First-principles data

DFT-PBE run on AgLi2As (F-43m, no. 216) finished: total magnetic moment = 0.00 μB/formula unit